formula & case & theory & remark & lattice thermal conductivity in its best direction at 300 K by the Boltzmann equation in r2SCAN+U [W/(m K)] & mean lattice thermal conductivity with one isotope of each element at 300 K by the Boltzmann equation in r2SCAN+U [W/(m K)] & lattice thermal conductivity along a at 300 K by the Boltzmann equation in r2SCAN+U [W/(m K)] & lattice thermal conductivity along b at 300 K by the Boltzmann equation in r2SCAN+U [W/(m K)] & lattice thermal conductivity along c at 300 K by the Boltzmann equation in r2SCAN+U [W/(m K)] \\
\hline
magnesiochromite (Cr$_2$MgO$_4$) & temperature: 300 & r²SCAN+U & without scattering by spins & 58.14 & 59.58 & 58.14 & 58.14 & 58.14 \\